Calculated properties

Calculations on monoclinic rubidium sodium copper phosphide (RbNa3Cu2P2) (space group No. 6) with DFT-r2SCAN yield a Rb-site Vzz of -4.17 ×10²¹ V/m², an asymmetry parameter η of the Rb EFG tensor of 0.23, an absolute value of eQV_zz/h at the rubidium nucleus of 13.5 MHz, a highest pure quadrupole resonance frequency of rubidium of 6.80 MHz, a Cu-site Vzz of -9.91 ×10²¹ V/m² and an asymmetry parameter η of the Cu EFG tensor of 0.18.

Calculations on monoclinic Ag3Fe(AsO4)2 (space group No. 12) with r²SCAN+U yield a Fe-site Vzz of 2.93 ×10²¹ V/m², an asymmetry parameter η of the Fe EFG tensor of 0.51, an As-site Vzz of 2.10 ×10²¹ V/m², an asymmetry parameter η of the As EFG tensor of 0.32, an absolute value of eQV_zz/h at the arsenic nucleus of 15.8 MHz and a highest pure quadrupole resonance frequency of arsenic of 8.02 MHz.

Calculations on tetragonal LaScO2S (space group No. 99) with DFT-r2SCAN yield a La-site Vzz of 7.55 ×10²¹ V/m², an asymmetry parameter η of the La EFG tensor of 0.00, an absolute value of eQV_zz/h at the lanthanum nucleus of 37.6 MHz, a highest pure quadrupole resonance frequency of lanthanum of 8.06 MHz, a Sc-site Vzz of 4.87 ×10²¹ V/m² and an asymmetry parameter η of the Sc EFG tensor of 0.00.

With r²SCAN+rVV10, we obtain for monoclinic rubidium scandium uranium sulfide (Rb3Sc2US6) (space group No. 12) a Sc-site Vzz of 0.39 ×10²¹ V/m², an asymmetry parameter η of the Sc EFG tensor of 0.17, an absolute value of eQV_zz/h at the scandium nucleus of 2.06 MHz and a highest pure quadrupole resonance frequency of scandium of 0.440 MHz.

Calculations on monoclinic Pd-Cu-Au compound PdCu4Au (space group No. 11) with DFT-r2SCAN yield a Pd-site Vzz of 1.12 ×10²¹ V/m², an asymmetry parameter η of the Pd EFG tensor of 0.82, an absolute value of eQV_zz/h at the palladium nucleus of 17.9 MHz and a highest pure quadrupole resonance frequency of palladium of 4.89 MHz.

Calculations on Ba2Pd6ZnBi (space group C2/m) with DFT-r2SCAN yield a Ba-site Vzz of 1.49 ×10²¹ V/m², an asymmetry parameter η of the Ba EFG tensor of 0.23, an absolute value of eQV_zz/h at the barium nucleus of 8.53 MHz, a highest pure quadrupole resonance frequency of barium of 4.30 MHz, a Zn-site Vzz of -10.8 ×10²¹ V/m² and an asymmetry parameter η of the Zn EFG tensor of 0.13.

With DFT-r2SCAN, we obtain for orthorhombic Y-Ni-Sn compound YNiSn (space group No. 62) a Sn-site Vzz of 10.1 ×10²¹ V/m² and an asymmetry parameter η of the Sn EFG tensor of 0.12.

With DFT-r2SCAN, we obtain for rhombohedral Mg-Ag-Al compound MgAg3Al3 (space group No. 148) an Al-site Vzz of -2.64 ×10²¹ V/m², an asymmetry parameter η of the Al EFG tensor of 0.43, an absolute value of eQV_zz/h at the aluminum nucleus of 9.34 MHz and a highest pure quadrupole resonance frequency of aluminum of 2.71 MHz.

With r²SCAN+rVV10, we obtain for orthorhombic Y4BCl6 (space group No. 55) a B-site Vzz of 0.13 ×10²¹ V/m², an asymmetry parameter η of the B EFG tensor of 0.79, an absolute value of eQV_zz/h at the boron nucleus of 0.131 MHz and a highest pure quadrupole resonance frequency of boron of 0.072 MHz.

Calculations on SrSbO2I (space group Cmcm) with DFT-r2SCAN yield an I-site Vzz of 8.55 ×10²¹ V/m², an asymmetry parameter η of the I EFG tensor of 0.08, an absolute value of eQV_zz/h at the iodine nucleus of 142 MHz and a highest pure quadrupole resonance frequency of iodine of 42.6 MHz.

With DFT-r2SCAN, we obtain for rhombohedral Sc-Fe-Ru compound Sc2FeRu3 (space group No. 166) a Sc-site Vzz of -0.21 ×10²¹ V/m², an asymmetry parameter η of the Sc EFG tensor of 0.00, an absolute value of eQV_zz/h at the scandium nucleus of 1.14 MHz, a highest pure quadrupole resonance frequency of scandium of 0.244 MHz, a Fe-site Vzz of -3.33 ×10²¹ V/m² and an asymmetry parameter η of the Fe EFG tensor of 0.00.

With r²SCAN+rVV10, we obtain for hexagonal lanthanum aluminum antimonide (La6AlSb2) (space group No. 189) an Al-site Vzz of -1.82 ×10²¹ V/m², an asymmetry parameter η of the Al EFG tensor of 0.00, an absolute value of eQV_zz/h at the aluminum nucleus of 6.45 MHz, a highest pure quadrupole resonance frequency of aluminum of 1.94 MHz, a Sb-site Vzz of 2.66 ×10²¹ V/m² and an asymmetry parameter η of the Sb EFG tensor of 0.00.

Calculations on tetragonal potassium radium iridium oxide (K2RaIrO4) (space group No. 119) with DFT-r2SCAN yield a Ra-site Vzz of -6.52 ×10²¹ V/m², an asymmetry parameter η of the Ra EFG tensor of 0.00, an O-site Vzz of -6.32 ×10²¹ V/m², an absolute value of eQV_zz/h at the oxygen nucleus of 3.91 MHz and a highest pure quadrupole resonance frequency of oxygen of 1.17 MHz.

Calculations on double perovskite strontium yttrium tantalate with DFT-r2SCAN yield a Sr-site Vzz of -4.70 ×10²¹ V/m², an asymmetry parameter η of the Sr EFG tensor of 0.28, an absolute value of eQV_zz/h at the strontium nucleus of 34.7 MHz, a highest pure quadrupole resonance frequency of strontium of 5.74 MHz, an Y-site Vzz of 1.50 ×10²¹ V/m² and an asymmetry parameter η of the Y EFG tensor of 0.11.

Calculations on C20H18O (space group P-1) with r²SCAN+rVV10 yield an O-site Vzz of -16.4 ×10²¹ V/m², an asymmetry parameter η of the O EFG tensor of 0.19, an absolute value of eQV_zz/h at the oxygen nucleus of 10.2 MHz and a highest pure quadrupole resonance frequency of oxygen of 3.03 MHz.

With DFT-r2SCAN, we obtain for Mg3RhZn (space group Pmmn) a Rh-site Vzz of -5.79 ×10²¹ V/m², an asymmetry parameter η of the Rh EFG tensor of 0.27, a Zn-site Vzz of -8.74 ×10²¹ V/m², an asymmetry parameter η of the Zn EFG tensor of 0.41, an absolute value of eQV_zz/h at the zinc nucleus of 25.8 MHz and a highest pure quadrupole resonance frequency of zinc of 7.49 MHz.

Calculations on monoclinic silver zinc fluoride (AgZn3F8) (space group No. 8) with DFT-r2SCAN yield an Ag-site Vzz of 16.0 ×10²¹ V/m² and an asymmetry parameter η of the Ag EFG tensor of 0.22.

With r²SCAN+rVV10, we obtain for orthorhombic RbAuUSeS2 (space group No. 63) a Rb-site Vzz of -2.51 ×10²¹ V/m², an asymmetry parameter η of the Rb EFG tensor of 0.48, an absolute value of eQV_zz/h at the rubidium nucleus of 8.12 MHz, a highest pure quadrupole resonance frequency of rubidium of 4.21 MHz, a Se-site Vzz of -9.62 ×10²¹ V/m² and an asymmetry parameter η of the Se EFG tensor of 0.50.

Calculations on orthorhombic Na-Li-In compound NaLi2In6 (space group No. 71) with DFT-r2SCAN yield a Na-site Vzz of -0.30 ×10²¹ V/m², an asymmetry parameter η of the Na EFG tensor of 0.21, an absolute value of eQV_zz/h at the sodium nucleus of 0.745 MHz, a highest pure quadrupole resonance frequency of sodium of 0.375 MHz and a Li-site Vzz of -0.04 ×10²¹ V/m².

With r²SCAN+rVV10, we obtain for monoclinic C2H2KN9 (space group No. 14) a K-site Vzz of 1.30 ×10²¹ V/m², an asymmetry parameter η of the K EFG tensor of 0.35, an absolute value of eQV_zz/h at the potassium nucleus of 1.89 MHz and a highest pure quadrupole resonance frequency of potassium of 0.966 MHz.

Calculations on orthorhombic Ta-Nb-Ru compound Ta6NbRu5 (space group No. 71) with DFT-r2SCAN yield a Nb-site Vzz of 0.82 ×10²¹ V/m², an asymmetry parameter η of the Nb EFG tensor of 0.22, an absolute value of eQV_zz/h at the niobium nucleus of 6.36 MHz and a highest pure quadrupole resonance frequency of niobium of 1.06 MHz.

With r²SCAN+rVV10, we obtain for BaPt2Bi2 (space group I4/mmm) a Ba-site Vzz of 6.00 ×10²¹ V/m², an asymmetry parameter η of the Ba EFG tensor of 0.00, an absolute value of eQV_zz/h at the barium nucleus of 34.3 MHz, a highest pure quadrupole resonance frequency of barium of 17.1 MHz, a Bi-site Vzz of -30.5 ×10²¹ V/m² and an asymmetry parameter η of the Bi EFG tensor of 0.00.

Calculations on Ca3Ga2Ge3O12 garnet with DFT-r2SCAN yield an O-site Vzz of 10.4 ×10²¹ V/m², an asymmetry parameter η of the O EFG tensor of 0.40, an absolute value of eQV_zz/h at the oxygen nucleus of 6.44 MHz and a highest pure quadrupole resonance frequency of oxygen of 1.88 MHz.

With DFT-r2SCAN, we obtain for Sr2SnIrO6 (space group P21/c) a Sr-site Vzz of 5.02 ×10²¹ V/m², an asymmetry parameter η of the Sr EFG tensor of 0.85, an absolute value of eQV_zz/h at the strontium nucleus of 37.1 MHz, a highest pure quadrupole resonance frequency of strontium of 5.80 MHz, a Sn-site Vzz of -4.68 ×10²¹ V/m² and an asymmetry parameter η of the Sn EFG tensor of 0.30.

With DFT-r2SCAN, we obtain for tetragonal CuSbOS (space group No. 129) a S-site Vzz of 1.34 ×10²¹ V/m², an asymmetry parameter η of the S EFG tensor of 0.00, an absolute value of eQV_zz/h at the sulfur nucleus of 2.26 MHz and a highest pure quadrupole resonance frequency of sulfur of 1.13 MHz.

With DFT-r2SCAN, we obtain for orthorhombic Zr-Co-Zn compound Zr4Co3Zn (space group No. 25) a Zn-site Vzz of 6.36 ×10²¹ V/m², an asymmetry parameter η of the Zn EFG tensor of 0.20, an absolute value of eQV_zz/h at the zinc nucleus of 18.8 MHz and a highest pure quadrupole resonance frequency of zinc of 5.59 MHz.

With DFT-r2SCAN, we obtain for hexagonal yttrium cobalt boride (YCo4B) (space group No. 191) a B-site Vzz of -0.49 ×10²¹ V/m², an asymmetry parameter η of the B EFG tensor of 0.46, an absolute value of eQV_zz/h at the boron nucleus of 0.477 MHz and a highest pure quadrupole resonance frequency of boron of 0.246 MHz.

With DFT-r2SCAN, we obtain for tetragonal Ag-In-Al compound Ag9InAl2 (space group No. 123) an Al-site Vzz of 0.11 ×10²¹ V/m², an asymmetry parameter η of the Al EFG tensor of 0.00, an absolute value of eQV_zz/h at the aluminum nucleus of 0.386 MHz and a highest pure quadrupole resonance frequency of aluminum of 0.116 MHz.

With DFT-r2SCAN, we obtain for monoclinic potassium titanium sulfide (KTi5S8) (space group No. 12) a K-site Vzz of 2.14 ×10²¹ V/m², an asymmetry parameter η of the K EFG tensor of 0.49, an absolute value of eQV_zz/h at the potassium nucleus of 3.13 MHz and a highest pure quadrupole resonance frequency of potassium of 1.62 MHz.

Calculations on hexagonal Zr-In-Ga compound Zr5In3Ga (space group No. 193) with DFT-r2SCAN yield an In-site Vzz of -7.78 ×10²¹ V/m², an asymmetry parameter η of the In EFG tensor of 0.40, an absolute value of eQV_zz/h at the indium nucleus of 145 MHz, a highest pure quadrupole resonance frequency of indium of 23.9 MHz, a Ga-site Vzz of 3.97 ×10²¹ V/m² and an asymmetry parameter η of the Ga EFG tensor of 0.00.

With DFT-r2SCAN, we obtain for trigonal Nb-Fe-Co-Al compound Nb3Fe7CoAl (space group No. 156) a Co-site Vzz of -7.86 ×10²¹ V/m², an asymmetry parameter η of the Co EFG tensor of 0.00, an absolute value of eQV_zz/h at the cobalt nucleus of 79.8 MHz, a highest pure quadrupole resonance frequency of cobalt of 17.1 MHz, an Al-site Vzz of -0.17 ×10²¹ V/m² and an asymmetry parameter η of the Al EFG tensor of 0.00.

Calculations on monoclinic silver zinc fluoride (Ag3ZnF8) (space group No. 8) with DFT-r2SCAN yield a Zn-site Vzz of 3.56 ×10²¹ V/m², an asymmetry parameter η of the Zn EFG tensor of 0.97, an absolute value of eQV_zz/h at the zinc nucleus of 10.5 MHz and a highest pure quadrupole resonance frequency of zinc of 2.79 MHz.